DFT results

Within DFT (r2SCAN), Ba₅Sr₇Ca (C2/m) is found to have a cohesive energy of 1.90 eV/atom and a density of 2.87 g/cm³.

Oxygen-site chlorine (Cl(O)) in Sr₃Sc₂O₆ (I4/mmm) (site 4e at 0 0 0.3, in the growth that favours it most) was studied in r2SCAN with HSE06 band edges (remark: further charges may be stable), where its formation energy with Fermi level in mid gap equals 0.17 eV.

Within DFT (r2SCAN), MgCoCrS₄ (Imma) is found to have a field gradient Vzz (Mg) of 0.098 ×10²¹ V/m², a field gradient's asymmetry (Mg) of 0.28, a quadrupole coupling size (Mg) of 0.474 MHz, a highest NQR line (Mg) of 0.140 MHz, a field gradient Vzz (Co) of -1.37 ×10²¹ V/m² and a field gradient's asymmetry (Co) of 0.35.

Within hybrid DFT (HSE06), Y₄N₂S (C2/m) is found to have a calculated band gap of 0.00 eV.

WNiIr (Imm2) was studied in DFT (r2SCAN), where its field gradient Vzz (W) equals 2.46 ×10²¹ V/m², its field gradient Vzz (Ni) equals 1.99 ×10²¹ V/m², its field gradient's asymmetry (Ni) equals 0.15, its quadrupole coupling size (Ni) equals 7.79 MHz and its highest NQR line (Ni) equals 3.91 MHz.

Sulfur-site arsenic (As(S)) in 3R beta-copper(I) thiocyanate (R3m) was studied in r2SCAN with HSE06 band edges, where its zero phonon line (electron capture at charge 0) equals 2.18 eV, its relaxation energy (electron capture at charge 0) equals 0.12 eV, its emission peak if radiative (electron capture at charge 0) equals 2.06 eV and its emission width at 300 K (electron capture at charge 0) equals 0.19 eV.

Within DFT (r2SCAN), Ba₃YPtRuO₉ (C2/m) is found to have a field gradient Vzz (Ru) of -0.56 ×10²¹ V/m², a field gradient's asymmetry (Ru) of 0.48, a quadrupole coupling size (Ru) of 6.20 MHz and a highest NQR line (Ru) of 1.79 MHz.

Cu2ZnSiS4 (Pc) was studied in DFT (r2SCAN), where its Frohlich mass (hole) equals 1.5 m_e and its Frohlich mass (electron) equals 0.24 m_e.

Zr4AlC2Se (P-6m2) was studied in DFT (r2SCAN), where its electrons per atom (filled shells, Se 4p) equals 4.6 and its band centre from the Fermi level (filled shells, Se 4p) equals -4.60 eV.

Within r2SCAN+rVV10 with HSE06 band edges, sulfur on the silicon site (S(Si)) in GeSiS₃ (P2₁/c) (in the growth that favours it most) is found to have a formation energy with Fermi level in mid gap of 2.98 eV.

Cs₃AgMn₂Br₉ (P3̄m1) was studied in hybrid DFT (HSE06), where its sizes of the largest moments within atomic spheres (Mn) equals 4.42 μB and its sizes of the largest moments within atomic spheres (Ag) equals 0.13 μB.

Ti₂Ir₃Ni₂Al₃ (P4mm) was studied in r2SCAN+rVV10 (remark: doubtful: it includes the strain energy of another functional's geometry), where its energy of formation equals -0.85 eV per atom.

Sr₄AgCu₃ (Pmm2) (+1% uniaxial strain along [100]) was studied in DFT (r2SCAN), where its lattice constant a equals 4.499 Å, its lattice constant b equals 4.497 Å, its lattice constant c equals 11.56 Å, its density equals 4.606 g/cm³, its mean distance to the nearest neighbour equals 2.895 Å and its shortest distance from Cu to its first shell of neighbours equals 2.525 Å.

Within DFT (r2SCAN), a Sr₂GdRuO₆(101̄) slab (P2₁/c) (top layer O, then O and O) is found to have a filled surface states above valence top of 0.14 eV and a tensile surface stress averaged over directions of 0.9 N/m.

Within DFT (r2SCAN), ScZr11 (P6/mmm) is found to have a colour CIELAB (L*) of 81, a colour CIELAB (a*) of 1, a colour CIELAB (b*) of 1 and a colour CIELAB (C*) of 1.

Within G0W0@HSE06 with spin-orbit coupling, CdGaBiSe (P6₃mc) (start: HSE06) is found to have a margin of the class by G0W0 of 0.57 eV, an inversion energy by G0W0 (negative if inverted) of -0.57 eV and a lasting inversion energy by G0W0 of -0.57 eV.

V₇Se₁₂ (C2/m) was studied in r2SCAN+rVV10, where its electrons per atom (filled shells, V 3d) equals 3.8, its band centre from the Fermi level (filled shells, V 3d) equals -2.05 eV, its electrons per atom (filled shells, Se 4p) equals 4.4 and its band centre from the Fermi level (filled shells, Se 4p) equals -3.33 eV.

Sn substituting for Ga at the Au(001)/GaAs(001) interface (1.56×10¹⁴ per cm²) was studied in DFT (r2SCAN) (remark: a lone dopant may differ; an idealized interface; this method failed its lab check on Si and Ge), where its electron barrier equals 0.48 eV and its hole barrier equals 0.48 eV.

Within DFT (r2SCAN), Pd₆AuIn₂ (C2/m) is found to have a states at Fermi level with spin-orbit coupling of 0.40 per eV per atom.

V₂Fe₃Zn (P4/mmm) was studied in DFT (r2SCAN), where its mean field temperature equals 1840 K, its Curie Weiss temperature equals -3480 K and its magnon bandwidth equals 865 meV.

Within TASK, Sr₂MgS₃ (P3̄m1) is found to have a hole mass (harmonic mean over directions) of 0.647 m_e.

La3WO6Cl3 (P63/m) was studied in DFT (r2SCAN), where its electron density of states mass equals 8.4 m_e, its effective density of conduction states at 300 K equals 6.1e+20 per cm³, its distance to the next conduction band equals 0.00 eV, its hole mass equals 2.6 m_e, its hole density of states mass equals 3.7 m_e and its effective density of valence states at 300 K equals 1.8e+20 per cm³.

SrGe₇P₁₂ (R3̄) was studied in DFT (r2SCAN), where its mean electron mass equals 0.79 electron masses.

Within DFT (r2SCAN), Sc₂Ag₂Zn₁₅ (R3̄m) is found to have a mean Bader charge (Sc) of 1.55 e, a mean Bader charge (Ag) of -0.41 e and a mean Bader charge (Zn) of -0.15 e.

Within DFT (r2SCAN), La₂Pt₄AuSi₃ (P4̄m2) is found to have a mean Bader charge (La) of 1.70 e, a mean Bader charge (Pt) of -1.31 e, a mean Bader charge (Au) of -0.45 e and a mean Bader charge (Si) of 0.76 e.

Within DFT (r2SCAN), La₅Ru₃Ga₂ (I2₁3) is found to have a calculated gap between filled and empty levels of 0.000 eV.

La2CoPtO6 (R-3) was studied in r2SCAN+U, where its gap slope with pressure equals 4.7 meV/GPa, its calculated gap slope with log volume equals -0.80 eV, its calculated least direct gap slope with log volume equals -2.85 eV, its log moment slope with log volume equals 0.09 and its hydrostatic bulk modulus equals 170 GPa.

Within DFT (LDA), KICl2 (P63/mmc) is found to have a mean electronic relative permittivity of 2.751, a long-wavelength refractive index (mean over directions) of 1.659 and a birefringence (extraordinary less ordinary index) of 0.511.

Within DFT (r2SCAN), Zr₂Zn₂Al (P4/mbm) is found to have an absorption of a small sphere in water (400 to 700 nm) of 16 μm²/μm³ and an absorption of a small sphere in water (700 to 1350 nm) of 4.4 μm²/μm³.

Within DFT (r2SCAN), a neutral tantalum-site vacancy (V(Ta)) in CuAl2-type Ta₂Ni (Ta-rich) (remark: ends as Ni on Ta's site beside a vacancy of Ni) is found to have a defect formation energy of 3.33 eV.

Within r2SCAN+rVV10, C10H10Li2O8S2 (P21/c) is found to have a field gradient Vzz (Li) of -0.088 ×10²¹ V/m², a field gradient's asymmetry (Li) of 0.14, a quadrupole coupling size (Li) of 0.085 MHz, a highest NQR line (Li) of 0.043 MHz, a field gradient Vzz (S) of -2.09 ×10²¹ V/m² and a field gradient's asymmetry (S) of 0.49.

Within r2SCAN+U, SrBiMnFeO6 (R3) is found to have a Curie temperature of 144 K, a mean field temperature of 269 K, a Curie Weiss temperature of 209 K and a magnon bandwidth of 95 meV.